Calculated properties

Crystal & Space group & Functional & Remark & Formation energy per atom [eV/atom] \\
\hline
RbTl₃U₂Se₆ & C2/m & r²SCAN+rVV10 & - & -1.13 \\
TiPTe & Immm & DFT (r2SCAN) & - & -0.81 \\
TiWCN & R3m & SevenNet-0 (machine-learned potential) & doubtful: it relaxed to a cell whose proportions differ from the given one's by over 8% & -0.73 \\
Rb₃Pa₂S₅Br₂ & I4/mmm & r²SCAN+rVV10 & - & -1.83 \\
CdGa₄As₄Se & R3m & DFT (r2SCAN) & - & -0.49 \\
CsTa3WSi8N16 & P-6m2 & DFT (r2SCAN) & - & -1.21 \\
CdPd₂Te₆ & Pbca & r²SCAN+rVV10 & - & -0.27 \\
HfVF₆ & Fm-3m & DFT (LDA) & - & -3.48 \\